Simulation summary

1. diamond-cubic Ge, S_Ge-Fᵢ complex: hybrid DFT (HSE06) transition level above valence band (+1/-1) 0.74 eV, transition level below conduction band (+1/-1) 0.01 eV
2. CrNi [P4/mmm]: r2SCAN+SOC spin magnetisation 0.10 T
3. Th3Pt5 [P-62m]: DFT (r2SCAN) formation energy -1.32 eV/atom
4. C₁₈H₁₀BF₂N₃ [No. 2]: r2SCAN+rVV10 mean electron effective mass 3.10 m_e
5. Sr2PtN2 [I4/mmm]: r2SCAN shifted to the HSE06 gap onset of direct absorption at 10 per μm 1.95 eV, efficiency of an ideal solar cell 0.5 μm thick by direct absorption 23.5 %
6. Ca8Ta11NbO38 [P2], (11-1) surface: DFT (r2SCAN) (remark: perhaps lowered by a distortion) surface energy 1.01 J/m2
7. Hf₂Au [No. 139], Au_Hf + Hf_Au antisite pair, charge: 0: DFT (r2SCAN) energy to exchange two nearby atoms 2.91 eV
8. Al₄PAs₂Sb [No. 82]: PET-OMAD-S (machine-learned potential) shear modulus (Hill average) 35.64 GPa, Young's modulus (Hill average) 90.57 GPa, elastic constant C11 98.28 GPa, elastic constant C12 49.97 GPa, elastic constant C13 49.66 GPa, elastic constant C33 96.85 GPa
9. CsAgThS₃ [No. 63]: r2SCAN+rVV10 mean Bader charge (Cs) 0.82 e, mean Bader charge (Ag) 0.26 e, mean Bader charge (Th) 2.34 e, mean Bader charge (S) -1.14 e
10. Sc₃RhIn₂ [No. 65]: DFT (r2SCAN) unscreened plasma energy of free electrons 2.87 eV, least unscreened plasma energy over polarisations 2.42 eV, lowest plasmon 12.86 eV, sunlight absorbed by an opaque piece 46 %, daylight through a 10 nm film 29 %, width of hyperbolic range 0.00 eV
11. DyCdInCl₆ [No. 163]: r2SCAN+rVV10 mean electron effective mass 0.74 m_e
12. BaMg₂As₂ [No. 139]: r2SCAN+rVV10 electron density of states mass 0.31 m_e, effective density of conduction states at 300 K 4.4e+18 per cm³, distance to the next conduction band 0.10 eV, hole mass 0.54 m_e, hole density of states mass 1.6 m_e, effective density of valence states at 300 K 5.1e+19 per cm³
13. WMnIr₂ [No. 123]: r2SCAN+SOC orbital moments (spins along c, Mn) 0.057 μB, orbital moments (spins along [110], Mn) 0.061 μB
14. Pd₄Pt₃Au₂ [No. 12]: DFT (r2SCAN) volume 15.7 Å³/atom
15. diamond cubic Si [Fd-3m], Au on Si's site next to interstitial H: hybrid DFT (HSE06) (remark: at or just beyond a band edge in HSE06) transition level above valence band (+2/+1) -0.08 eV, transition level below conduction band (+2/+1) 1.22 eV
16. EuHo2S4 [Pnma]: DFT (r2SCAN) shear modulus 36.0 GPa, Young's modulus 90.8 GPa, Poisson ratio 0.26, density 6.09 g/cm³, hydrostatic bulk modulus 62.1 GPa, universal anisotropy index 0.29
17. SrZn(CN₂)₂ [No. 63]: DFT (r2SCAN) elastic constant (C44) 7.2 GPa, elastic constant (C55) 23.8 GPa, elastic constant (C66) 4.4 GPa
18. RhAg₈Ge₈Si₇P₂₄ [No. 8]: DFT (r2SCAN) density 4.29 g/cm³, energy above competing phases 63 meV/atom, cohesive energy 3.70 eV/atom, states at Fermi level 0.17 per eV per atom
19. Si₄GeSn₃ [No. 160], +2% biaxial strain in the (0001) plane: DFT (r2SCAN) strain normal to the (0001) plane -0.916 %
20. Mn2AuC [P63/mmc]: DFT (r2SCAN) absorption of a small sphere in water (400 to 700 nm) 16 μm²/μm³, absorption of a small sphere in water (700 to 1350 nm) 3.9 μm²/μm³
21. Eu₂(CN₂)F₂ [No. 164]: r2SCAN+SOC spin magnetisation 1.41 T
22. CaCu3Al2 [P6/mmm], (21-31) surface: DFT (r2SCAN) surface energy 1.31 J/m2
23. Pd₇Se₂ [No. 14]: DFT (r2SCAN) bulk modulus 145 GPa
24. Li₂AgPS₄ [No. 121]: hybrid DFT (HSE06) calculated band gap 3.27 eV